DFT results

Calculations on Fr2AgAsCl6 (space group Fm-3m) (-1.2% biaxial strain in the (001) plane) with r2SCAN+rVV10 yield an atomic volume of 27.8 Å^3/atom.

With r2SCAN + spin-orbit coupling, we obtain for conduction electrons in Se2Sr (space group I4/mcm) (remark: The undoped crystal's own electrons and holes change the coefficient by 10 μV/K or more up to 10¹⁸ per cm³ at 900 K, and the second set's often at heavier doping and lower temperature too. Those values hang on the gap, and on giving electrons and holes the same relaxation time. r2SCAN usually makes a gap too narrow. HSE06 gives these bands a gap of 1.47 eV) a Seebeck coefficient at room temperature and a carrier concentration of 1e+18 cm⁻³ of -579 μV/K, a Seebeck coefficient at room temperature and a carrier concentration of 1e+19 cm⁻³ of -382 μV/K, a Seebeck coefficient at room temperature and a carrier concentration of 1e+20 cm⁻³ of -197 μV/K and a Seebeck coefficient at room temperature and a carrier concentration of 1e+21 cm⁻³ of -79 μV/K.

Experiment gives O3V2 (C2/c) a Néel temperature of 150 K (monoclinic, approximate, coincides with first-order monoclinic-corundum transition). With r²SCAN, we obtain for O3V2 (space group C2/c) a Néel point of 279 K, a molecular-field ordering temperature of 447 K, a spin wave (SW) bandwidth WSW of 173 meV and a largest spin-wave velocity of 27 km s⁻¹.

With r2SCAN with HSE06 band edges, we obtain for interstitial H in ceria (CeO2) (space group Fm-3m) (in the growth that favours it most) a formation energy in the +1 charge state with the Fermi level at the valence band maximum of -1.20 eV, a formation energy in the 0 charge state with the Fermi level at the valence band maximum of 1.80 eV and a formation energy in the -1 charge state with the Fermi level at the valence band maximum of 5.24 eV.

Calculations on CrO8Pt3 (space group P63mc) with r²SCAN yield a DOS at EF with SOC of 0.15 per eV per atom and a spin-orbit-corrected cohesive energy E_coh of 4.40 eV/atom.

With r2SCAN+rVV10 shifted to the HSE06 gap, we obtain for Ca2YAgTe4 (space group P2/m) a static refractive index n(0) of 2.74, an ε_inf of 7.52, a refractive index at 589 nm of 3.10, a birefringence in the long-wavelength limit of 0.044, a 589 nm birefringence of 0.119 and an E_onset (direct absorption, α = 1/μm) of 2.25 eV.

With r2SCAN+rVV10, we obtain for a (114)-oriented surface of Al4Ni2SiZr (space group I4/mmm) (spin-restricted) a work function φ of 4.57 eV.

With r2SCAN shifted to the HSE06 gap, we obtain for Ca4Th3PuN8 (space group R-3m) a static refractive index n(0) of 2.62, an ε_inf of 6.86, a refractive index at 589 nm of 2.89, a birefringence in the long-wavelength limit of 0.261, a 589 nm birefringence of 0.452 and an E_onset (direct absorption, α = 1/μm) of 1.71 eV.

Calculations on YPtIn (space group P-62m) with r²SCAN yield a plasma frequency along the a axis of 3.2 eV and a Drude plasma energy ħω_p in the c direction of 5.2 eV.

With PET-MAD-S 1.6 (machine-learned potential), we obtain for CdCs2HgSb2 (space group P-6m2) an atomic volume of 40.9 Å^3/atom.

Calculations on La2Si3Zn (space group Fmmm) with r²SCAN yield an interband contribution to ε2 at 3 eV of 15 and an interband contribution to ε2 at 5 eV of 8.1.

Calculations on Co3FeO12Sr6 (space group C2) with r2SCAN+U (remark: elastically unstable) yield a stiffness matrix element C11 of 189 GPa, a stiffness matrix element C12 of 64.4 GPa, a stiffness matrix element C13 of 88.2 GPa, a stiffness matrix element C22 of 219 GPa, a stiffness matrix element C23 of 66.9 GPa and a stiffness matrix element C33 of 206 GPa.